Simulation summary

orthorhombic TaW3Mo4 (No. 25)
functional: HSE06
unit cell volume (Z = 1): 128.7 Å³
volume per atom: 16.08 Å³

triclinic BeAg2GeTe3Se (No. 1)
functional: HSE06
unit cell volume: 218.0 Å³
number of formula units Z: 1
volume per atom: 27.25 Å³

hexagonal CaIrB (No. 187)
functional: PBEsol
unit cell volume (Z = 1): 49.36 Å³
volume per atom: 16.45 Å³

tetragonal Sr2PtAuAl12 (No. 139)
functional: PBEsol
unit cell volume: 637.1 Å³
number of formula units Z: 2